Simulation summary

* MgMnS2 (R3m, #160): r2SCAN meta-GGA average partial charge on magnesium by Bader partitioning 1.68 e, average partial charge on manganese by Bader partitioning 1.23 e, average partial charge on sulfur by Bader partitioning -1.45 e